At the PBEsol level, ScTi3C4 in Cmmm shows a unit cell volume of 166.6 Å³, a number of atoms in the cell of 16 and a volume per atom of 10.41 Å³.